First-principles data

Q: What does DFT-r2SCAN give for MoTiSi2 [Cm] (no spin)?
A: The E_f is -0.42 eV/atom.

Task: estimate the DFT-r2SCAN result for Pt2PdFe3 [Imma].
Answer: E_f -0.27 eV/atom

Task: estimate the r2SCAN+rVV10 result for Au4Bi3Sb [Pm-3m].
Answer: E_f 0.03 eV/atom

Task: estimate the DFT-r2SCAN result for cadmium monoxide [Pm-3n].
Answer: E_f -1.09 eV/atom
In experiments on CdO (cubic, Fm-3m), the formation enthalpy is -258.4 kJ/mol (298 K).